Within a thermal average over PBEsol's bands (fitted to HSE06's), ilmenite-type ZnGeO3 in R-3 is found to have an electrons' conductivity mass on HSE06's bands of 0.274 mₑ. Within r2SCAN meta-GGA, monoclinic NaHoP4O12 in P21/c is found to have an electron mass (at 3° from a) of 0.53 m_e, an electron mass (along b) of 0.55 m_e and an electron mass (at 3° from the normal to the ab plane) of 0.56 m_e. Within r2SCAN+U, monoclinic SrFeTeO6 in C2 is found to have a Curie temperature of 14 K, a mean field temperature of 23 K, a Curie Weiss temperature of 23 K, a magnon bandwidth of 5.3 meV, a spin wave stiffness of 7.7 meV Å² and an exchange stiffness of 0.10 pJ/m. cubic K2HfWO6 in Fm-3m was studied in DFT (PBEsol) (remark: doubtful), where its electron effective mass equals 0.45 electron masses.